Computed values

- PdCdCuO4 (space group Imma, orthorhombic): r2SCAN+U largest sphere-integrated spin magnetisation 0.68 μ_B, energy of the lowest competing magnetic order relative to the lowest altermagnetic order -10 meV per magnetic atom
- VB4O7 (space group Cmcm, orthorhombic): r2SCAN+U 1D u_rms(V) at 0 K 0.039 Å, 1D u_rms(B) at 0 K 0.048 Å, 1D u_rms(O) at 0 K 0.047 Å